Calculations on ordered Hf0.25Zr0.75Fe2 [R3m, No. 160] with HSE yield a calculated bandgap energy of 0.00 eV.